[PBEsol+DMFT] ZrTa4Co [P4/mmm]: electronic heat capacity coefficient γ = 16.176 mJ/(mol K²)
[PBEsol+DMFT] Co5Cu2 [R-3m]: electronic heat capacity coefficient γ = 81.62 mJ/(mol K²)
[PBEsol+DMFT] CrCu3TeSe3 [R3m]: electronic heat capacity coefficient γ = 61.416 mJ/(mol K²)
[PBEsol+DMFT] LuTi3N4 [P63/mmc]: electronic heat capacity coefficient γ = 8.672 mJ/(mol K²)
[PBEsol+DMFT] HfMoZr4N6 [Pm], -1.2% uniaxial strain along [001]: electronic heat capacity coefficient γ = 9.41 mJ/(mol K²)
[PBEsol+DMFT] VMnAl2, (110)-oriented film, about 12 Å thick, with Ga for the outermost Al: electronic heat capacity coefficient γ = 16.040 mJ/(mol K²)
[PBEsol+DMFT] CoGaAl2 [Cmcm], -2% biaxial strain in the (010) plane: electronic heat capacity coefficient γ = 3.764 mJ/(mol K²)
[PBEsol+DMFT] FeB [Cmcm], +2.4% biaxial strain in the (001) plane, other dimensions held: electronic heat capacity coefficient γ = 30.78 mJ/(mol K²); vs experiment: unstrained FeB (Pnma): Sommerfeld coefficient 10.33 mJ/(mol K²)
[PBEsol+DMFT] B19 TiAu: electronic heat capacity coefficient γ = 15.720 mJ/(mol K²)
[PBEsol+DMFT] ZnTi2O4 [Fd-3m], +1% biaxial strain in the (111) plane: electronic heat capacity coefficient γ = 26.012 mJ/(mol K²)
[PBEsol+DMFT] IrCu2Ni [I4/mmm], -2.4% biaxial strain in the (100) plane, other dimensions held: electronic heat capacity coefficient γ = 20.464 mJ/(mol K²)
[PBEsol+DMFT] TiSnS2Se2 [Cm], -2.4% uniaxial strain along [010]: electronic heat capacity coefficient γ = 2.718 mJ/(mol K²)
[PBEsol+DMFT] TiPtAl [P6_3/mmc], -1.2% uniaxial strain along [11-20]: electronic heat capacity coefficient γ = 5.727 mJ/(mol K²)
[PBEsol+DMFT] Mo2WGa3O12 [C2/m]: electronic heat capacity coefficient γ = 29.93 mJ/(mol K²)
[PBEsol+DMFT] Ti2IrAl8 [P4/mmm]: electronic heat capacity coefficient γ = 13.05 mJ/(mol K²)
[PBEsol+DMFT] YNiGa2 [Cmcm]: electronic heat capacity coefficient γ = 3.612 mJ/(mol K²)
[PBEsol+DMFT] LaNi2P2 [I4/mmm], on the lattice of ZrNi2P2: electronic heat capacity coefficient γ = 3.620 mJ/(mol K²)
[PBEsol+DMFT] IrCo [Pnma]: electronic heat capacity coefficient γ = 10.694 mJ/(mol K²)
[PBEsol+DMFT] PtNi7 [P-6m2], on the lattice of CoNi7: electronic heat capacity coefficient γ = 107.28 mJ/(mol K²)
[PBEsol+DMFT] MgHf2Ti [P4/mmm]: electronic heat capacity coefficient γ = 11.660 mJ/(mol K²)
[PBEsol+DMFT] ZrTiPt [P4/nmm]: electronic heat capacity coefficient γ = 4.419 mJ/(mol K²)
[PBEsol+DMFT] HfZrIr2Co2In2 [P-4m2], -0.8% biaxial strain in the (001) plane: electronic heat capacity coefficient γ = 45.952 mJ/(mol K²)
[PBEsol+DMFT] Ni6Ge2Si [P-62m]: electronic heat capacity coefficient γ = 7.938 mJ/(mol K²)
[PBEsol+DMFT] Co2AlSi2 [P-3m1], -1% biaxial strain in the (0001) plane: electronic heat capacity coefficient γ = 3.785 mJ/(mol K²)